First-principles data

- AsBaFRu (space group P4/nmm, #129): r2SCAN unit cell volume (Z = 2) 164.3 Å³